With r²SCAN, we obtain for hexagonal Cs2Rh3Tl2Pb5 in #189 a magnetic moment per formula unit of 0.00 μB.

Calculations on cubic Nb4MnFe3 in #229 with mBEEF (remark: another spin order may be lower) yield a magnetic moment per formula unit of 3.52 μB.

Calculations on rhombohedral NiCoPt2O6 in #146 with r2SCAN+U yield a magnetic moment per formula unit of 1.0 μB.

Calculations on tetragonal Li3YBi2 in #122 with r²SCAN yield a magnetic moment per formula unit of 0.00 μB.

Calculations on orthorhombic Co3Ni in #65 with r²SCAN yield a magnetic moment per formula unit of 6.26 μB.

With PBE, we obtain for rhombohedral La2Fe17B3 in #166 (remark: another spin order may be lower) a magnetic moment per formula unit of 34.78 μB.

Calculations on monoclinic Ti2Au3 in #12 with HSE06 (remark: another spin order may be lower) yield a magnetic moment per formula unit of 3.13 μB.

With r2SCAN+rVV10, we obtain for Cu2O in Pn-3m a magnetic moment per formula unit of 0.00 μB.

Calculations on monoclinic V5Se4 in #12 with r²SCAN yield a magnetic moment per formula unit of 0.00 μB.

Calculations on Cs2Mn3I8 in C2/m with r2SCAN+U+rVV10 yield a magnetic moment per formula unit of 0.00 μB.

Calculations on tetragonal CsInBi in #129 with r2SCAN+rVV10 yield a magnetic moment per formula unit of 0.00 μB.

With HSE06, we obtain for BaAu2SnSe4 in I222 a magnetic moment per formula unit of 0.00 μB.

With r2SCAN+U, we obtain for triclinic NiTaO3 in #2 a magnetic moment per formula unit of 0.00 μB.

Calculations on cubic Ba4Al7Ge16 in #218 with r²SCAN yield a magnetic moment per formula unit of 0.00 μB.

With r²SCAN, we obtain for orthorhombic Cs4(CN)Cl3 in #39 a magnetic moment per formula unit of 0.00 μB.

Calculations on Pb3Si2O7 in R-3c with r²SCAN yield a magnetic moment per formula unit of 0.00 μB.